Boltzmann equation in PET-MAD, on a structure that the potential relaxed and DFT didn't run on orthorhombic magnesium cadmium antimonide Mg₃CdSb₈ (space group #21), temperature: 300 finished: τ_4ph⁻¹/τ_tot⁻¹ for heat-carrying phonons at room temperature (machine-learned potential, Boltzmann equation) = 12.1 %, mean free path above which phonons carry half of the heat at room temperature (Boltzmann transport, machine-learned potential) = 68.0 nm, aa component of the lattice thermal conductivity tensor at room temperature (phonon Boltzmann equation, ML interatomic potential) = 1.98 W/(m K), lattice thermal conductivity κ_b at room temperature from BTE calculations with an ML potential = 1.84 W/(m K), lattice thermal conductivity along [001] at room temperature obtained by solving the BTE with MLIP force constants = 2.32 W/(m K)